r2SCAN run on SrMgRh4 (space group F-43m) finished: unit cell volume = 419.3 Å³, number of formula units Z = 4
r2SCAN run on Rh9Ir2Pd (space group P4/mmm) finished: cell volume V (Z = 1) = 166.6 Å³, volume per atom = 13.88 Å³
PBEsol run on TlRbHgTe (space group F-43m) finished: conventional cell volume (Z = 4) = 539.3 Å³
r2SCAN run on TiIn2Sn (space group Pmma) finished: volume of the unit cell (Z = 8) = 731.2 Å³
PBEsol run on RuNi2Pt2Pd (space group I4mm) finished: unit-cell volume (24 atoms) = 316.5 Å³
PBEsol run on CaTaNi4Pd2 (space group P-4m2) finished: unit-cell volume = 109.8 Å³, number of formula units Z = 1
PBEsol run on Zr3CN2 (space group P6322) finished: volume of the unit cell = 145.3 Å³, number of formula units Z = 2
BEEF-vdW run on KBrF2 (space group P6_3/mmc) finished: cell volume (8 atoms) = 207.6 Å³, volume per atom = 25.95 Å³